DFT results

## zirconium diphosphate (space group Pnnm)
DD-r²SCANH results
theoretical widest gap near the Fermi level: 8.553 eV
theoretical gap between filled and empty levels: 8.553 eV

## silver tricyanomethanide (space group Ima2)
HSE06+D3(BJ) results
theoretical widest gap near the Fermi level: 4.720 eV
theoretical gap between filled and empty levels: 4.720 eV

## In2AlAs3 (space group C2)
optB88-vdW results
theoretical widest gap near the Fermi level: 0.281 eV
theoretical gap between filled and empty levels: 0.281 eV

## CsSr2Nb3O10 (space group P4/mmm), Mo substituting for Nb (6-fold site), 1 in 6
DFT (PBEsol) results
theoretical widest gap near the Fermi level: 0.842 eV
theoretical gap between filled and empty levels: 0.000 eV

## PbBi3Fe3TiO12 (space group P1)
N12-SX results
remark: not the ground state
theoretical widest gap near the Fermi level: 2.341 eV
theoretical gap between filled and empty levels: 2.341 eV
largest spin moment on one atom: 4.050 μB

## Hf3TiS8 (space group P2), Sn substituting for Hf (site 2 of 3), 1 in 6
hybrid DFT (HSE06) results
theoretical widest gap near the Fermi level: 0.984 eV
theoretical gap between filled and empty levels: 0.984 eV